Simulation summary

[PBEsol, with HSE06's band energies] tetragonal InZn2AgTe4 [I-42m]: share of electron resistivity from LA and TA phonon scattering (nearest 5%) = 5 %, electron momentum scattering time = 140 fs, mobility of electrons along the most favourable axis, calculated with full matrix elements = 2300 cm2/V·s, magnitude of the thermoelectric power α for electron doping of 10¹⁸ cm⁻³ within that model = 200 μV/K, HSE06 electron DOS effective mass = 0.10 m₀, electron mobility perpendicular to the c axis in a tetragonal, trigonal or hexagonal crystal = 2300 cm2/V·s